## CdGaAlSiAs4 in I-4
r2SCANh results
net moment: 0.00 μB/formula unit